First-principles data

According to r2SCAN meta-GGA, PbPd(BO3)2 in R-3, #148 has a calculated least direct gap of 1.83 eV and a calculated band gap with spin-orbit coupling of 1.69 eV. According to r2SCAN+rVV10, YAlSe3 in Pm, #6 (T/K = 300) has a cubic forces at classical thermal displacements percent of harmonic of 18, a four phonon percent of heat carrying phonons scattering of 21 and a tunnelling percent of conductivity of 7. At the r2SCAN+rVV10 level, KNa3Au2Bi2 in Pm, #6 shows an energy above hull of 18 meV/atom, a cohesive energy of 2.55 eV/atom, a density of 6.79 g/cm³ and a formation energy with spin-orbit coupling of -0.396 eV/atom. According to r2SCAN meta-GGA, Bi14WO24 in P1 has a hole mass (at 4° from b) of 4.6 m_e, a hole mass (at 8° from a) of 6.4 m_e and a hole mass (at 8° from the normal to the ab plane) of 7.7 m_e. According to r2SCAN meta-GGA, Hf6RuBi2 in P-62m, #189 has a colour CIELAB (L*) of 77, a colour CIELAB (a*) of 0.00, a colour CIELAB (b*) of 2 and a colour CIELAB (C*) of 2. According to r2SCAN meta-GGA, a chemically disordered alloy of RuSi1−xAlx (x = 0.267) in Pm-3m, #221 has a volume of 12.5 Å³ per atom. According to r2SCAN meta-GGA, MnFeCo2 in P4/mmm has an electrons per atom (filled shells, Mn 3d) of 5.8, a band centre from the Fermi level (filled shells, Mn 3d) of -1.95 eV, an electrons per atom (filled shells, Fe 3d) of 6.6, a band centre from the Fermi level (filled shells, Fe 3d) of -2.84 eV, an electrons per atom (filled shells, Co 3d) of 7.8 and a band centre from the Fermi level (filled shells, Co 3d) of -1.99 eV. According to r2SCAN meta-GGA, HoRhIn in P-62m, #189 has a field gradient Vzz (In) of -2.62 ×10²¹ V/m², a field gradient's asymmetry (In) of 0.26, a quadrupole coupling size (In) of 48.8 MHz and a highest NQR line (In) of 8.09 MHz. According to r2SCAN meta-GGA, La3Au9Ga2 in Immm, #71 has a unscreened plasma energy of free electrons of 3.63 eV, a least unscreened plasma energy over polarisations of 2.87 eV, a lowest plasmon of 11.27 eV, a plasmonic quality −ε1/ε2 at 633 nm of 0.64, a sunlight absorbed by an opaque piece of 35 % and a daylight through a 10 nm film of 32 %. At the r2SCAN meta-GGA level, K5Na24 in Cmmm, #65 shows a formation energy of 0.01 eV per atom. At the HSE06 + spin-orbit coupling level, n-type carriers in Li2SeO4·H2O in P2_1, #4 shows a highest power factor over relaxation time (300 K) of 3.3 ×10¹⁰ W/(m K² s), a highest power factor over relaxation time (600 K) of 9.1 ×10¹⁰ W/(m K² s) and a highest power factor over relaxation time (900 K) of 16 ×10¹⁰ W/(m K² s). According to r2SCAN+rVV10, indium sulfide in P-3m1, #164 has a layer electron affinity of 5.79 eV, a layer thickness between outermost nuclei of 6.01 Å, a layer strain when freed of -0.2 %, a layer spacing in the crystal of 9.06 Å and a shortest contact between layers of 3.77 Å. At the r2SCAN meta-GGA level, TaSn in P2_13, #198 shows an interband ε2 (3 eV) of 12 and an interband ε2 (5 eV) of 14. According to r2SCAN+rVV10, C10H14MgN4O8 in P-1, #2 has a formation energy of -0.61 eV per atom. At the DFT (PBEsol) level, PdPt3Si4 in P-1 shows a formation energy of -0.72 eV per atom. At the r2SCAN+rVV10 level, YSiTe3 in P-31m (at 300 K) shows a lattice thermal conductivity within one 100 nm grain (a) of 2.8 W/(m K), a lattice thermal conductivity within one 100 nm grain (b) of 2.8 W/(m K) and a lattice thermal conductivity within one 100 nm grain (c) of 0.62 W/(m K). According to r2SCAN meta-GGA, Sc3Co2Pd in P4/mmm, #123 has a site moments (Co) of 1.30 μB and a site moments (Pd) of 0.03 μB. When CdTe (F-43m) is measured, the density is 5.9 g/cm³ (298 K) and the cohesive energy is 96 kcal/mol (four-coordinate structure). According to r2SCAN+rVV10, cadmium telluride has a density of 5.75 g/cm³ and a cohesive energy of 2.43 eV/atom. According to r2SCAN meta-GGA, NdCo2In in Pmma, #51 has a mean Bader charge (Nd) of 1.34 e, a mean Bader charge (Co) of -0.36 e and a mean Bader charge (In) of -0.63 e. According to r2SCAN meta-GGA, Sr2NiH5 in I4mm has a mean Bader charge (Sr) of 1.45 e, a mean Bader charge (Ni) of -0.01 e and a mean Bader charge (H) of -0.58 e. According to r2SCAN meta-GGA, Co2Al2Si in P-3m1 has a resistivity at 300 K of 12.0 μΩ cm. According to r2SCAN+U with independent particles and HSE06's gap, where absorption reaches 1 per μm, spinel cadmium chromite in Fd-3m, #227 (geometry optimized at the r²SCAN+U level) (remark: by direct transitions alone, 0.31 eV above the indirect gap) has a calculated optical gap of 4.12 eV. According to r2SCAN + spin-orbit coupling, CdSnSbAs in I2_12_12_1, #24 (remark: The undoped crystal's own electrons and holes change the coefficient by 10 μV/K or more up to 10¹⁹ per cm³ at 300 K, up to 10¹⁹ at 600 K and up to 10²⁰ at 900 K, and the second set's often at heavier doping and lower temperature too. Those values, of which some even have their sign reversed, hang on the gap, and on giving electrons and holes the same relaxation time. r2SCAN usually makes a gap too narrow. HSE06 gives these bands a gap of 0.01 eV) has a undoped Seebeck coefficient with scattering by density of states (300 K) of -81 μV/K, a undoped Seebeck coefficient with scattering by density of states (600 K) of -56 μV/K and a undoped Seebeck coefficient with scattering by density of states (900 K) of -44 μV/K. According to r2SCAN meta-GGA, a (10-11)-oriented surface of PdZrF6 in Fm-3m, #225 has a surface energy of 0.44 J/m². At the r2SCAN+U level, Cu3Ga2(SeO3)6 in P2_1/c, #14 shows a field gradient Vzz (Ga) of 3.24 ×10²¹ V/m², a field gradient's asymmetry (Ga) of 0.19, a quadrupole coupling size (Ga) of 13.4 MHz and a highest NQR line (Ga) of 6.73 MHz. According to r2SCAN meta-GGA, Ti3MoRh2 in P4/mmm has a unscreened plasma energy of free electrons of 3.71 eV, a least unscreened plasma energy over polarisations of 3.05 eV, a lowest plasmon of 11.06 eV, a plasmonic quality −ε1/ε2 at 633 nm of 0.09, a sunlight absorbed by an opaque piece of 39 % and a daylight through a 10 nm film of 18 %. At the r2SCAN meta-GGA level, ZrNi9In2 in R-3m shows a site moments (Zr) of -0.09 μB. At the r2SCAN+U level, FrMn(SeO4)2 in C2/m, #12 shows a nearest neighbours (Se–O) of 1.62 Å, a nearest neighbours (Mn–O) of 1.95 Å and a nearest neighbours (Fr–O) of 3.23 Å. At the r2SCAN meta-GGA level, BaMgAu2Zn in I-4m2, #119 shows a calculated band gap with spin-orbit coupling of 0.00 eV. According to r2SCAN+rVV10, a neutral Te vacancy (site 6 of 9) in Zn10STe9 in P1 (40-atom cell, from the pure elements) has a formation energy of 3.35 eV. At the r2SCAN with HSE06 band edges level, Va_Zn in ZnGa4As4S in R3m, #160 (in the growth environment that most promotes this defect) shows a formation energy with Fermi level in mid gap of 0.39 eV. At the r2SCAN meta-GGA level, La2PtCu in Amm2, #38 shows a wavelength (dip in reflectance) of 460 nm and a reflectance (dip in reflectance) of 38 %.